Simulation summary

With DFT (r2SCAN), we obtain for MgTiIr2 [Fm-3m] (at 300 K) a cutoff frequency for 50% of the phonon heat transport in 100 nm grains of 96 cm⁻¹ and a cutoff frequency for 90% of the phonon heat transport in 100 nm grains of 145 cm⁻¹. With DFT (r2SCAN), we obtain for monoclinic GeNd₂O₅ [P2₁/c, No. 14] a hole effective mass mh* at 7° from [001] of 3.4 mₑ, a hole eff. mass (b direction) of 7.6 mₑ and an effective mass of holes at 7° to the bc-plane normal of 36 mₑ. Calculations on a (10-11) slab of hexagonal niobium phosphide [P-6m2, No. 187] with DFT (r2SCAN) yield a surface energy σ of 2.19 J/m². With DFT (PBEsol), we obtain for HfTi3C3Si [R3m] (+1% uniaxial strain along [0001]) an atomic volume of 12.1 Å3/atom. With r2SCAN+rVV10 shifted to the HSE06 gap, we obtain for BaLaAuSe3 [Cmcm] a calculated onset energy in excess of the band gap Eg of 0.27 eV, a lowest photon energy with direct absorption coefficient α_dir ≥ 10 μm⁻¹ of 2.97 eV, a direct-transition absorption coefficient α(589 nm) of 0.00 per μm and a maximum theoretical PV efficiency for a 0.5-micrometer-thick absorber (direct absorption only) of 13.6 %. Calculations on NbF5 [Pnma] with r2SCAN+rVV10 yield an E_form of -3.35 eV per atom. Experiment gives NbF5 (C2/m) a formation enthalpy of -1813.8 kJ/mol (298 K). Calculations on monoclinic Mg₃Ni₂Si₄ [C2/m, No. 12] with DFT (r2SCAN) yield a nickel electric field gradient (Vzz) of 2.90 ×10²¹ V/m², a nickel electric field gradient (EFG) asymmetry parameter of 0.44, a Ni quadrupolar coupling constant CQ (absolute value) of 11.4 MHz and a highest-frequency Ni NQR line of 5.87 MHz. Calculations on orthorhombic Au₅K₃Tl [Imma, No. 74] with DFT (r2SCAN) yield a density of states at the Fermi level with spin-orbit coupling of 0.29 per eV per atom.